DFT results

Crystal; Space group; System; Method; Chemical isomer shift of Ru relative to ruthenium metal [mm/s]; Quadrupole coupling eQV_zz at the Ru site [mm/s]; Electric field gradient (EFG) Vzz at ruthenium nuclei [×10²¹ V/m²]; Asymmetry parameter of the electric field gradient at Ru
ZnRh6Ru; P4/mmm, no. 123; 99Ru nuclear gamma resonance (NGR) spectrum; DFT (r2SCAN); -0.08; -0.03; -0.34; 0.00
RuMnLaGe2; I-4m2, no. 119; 99Ru nuclear gamma resonance (NGR) spectrum; DFT (r2SCAN); -0.43; -0.11; -1.36; 0.00
RuV2B2; Cmmm, no. 65; 99Ru nuclear gamma resonance (NGR) spectrum; DFT (r2SCAN); 0.00; -0.22; -2.90; 0.88
Sc2RuGa; P4/mmm; 99Ru Mössbauer spectrum; DFT (r2SCAN); -0.07; -0.29; -3.80; 0.00